[r²SCAN] Sc6Co5Zn in Immm: energy above the convex hull = 17 meV atom⁻¹, E_coh = 4.41 eV atom⁻¹, total DOS at the Fermi energy = 0.46 per eV per atom, γ_band = 13.0 mJ/(mol K²), calculated density = 5.38 g/cm^3
[r²SCAN] Sc3CuAl3Sn2 intermetallic in No. 189: energy above the convex hull = 41 meV atom⁻¹, E_coh = 4.23 eV atom⁻¹, total DOS at the Fermi energy = 0.46 per eV per atom, γ_band = 9.72 mJ/(mol K²), calculated density = 4.93 g/cm^3, DFT+SOC formation energy = -0.530 eV atom⁻¹